Au₅MgY₄ in P4/mmm, no. 123; r2SCAN; theoretical band gap 0.0 eV